Simulation summary

* Sc2InIrO8 (Cmmm, #65): DFT (r2SCAN) total DOS at the Fermi energy calculated with SOC 0.22 per eV per atom